Computed values

| formula | symmetry | functional | result |
|---|---|---|---|
| CSi9 | I-4m2 | GFN1-xTB (tight binding) | unit-cell volume 388.2 Å³; number of formula units Z 2 |
| CaSn2Cu3O6 | P4mm | r2SCAN+D3(BJ) | conventional cell volume (Z = 1) 175.7 Å³; volume per atom 14.64 Å³ |
| chalcopyrite silver aluminium selenide | - | r2SCAN+D3(BJ)-ATM | unit-cell volume 388.8 Å³; number of formula units Z 4 |
| Pd2GeSi | P21/m | PBEsol | conventional cell volume 121.5 Å³; number of formula units Z 2 |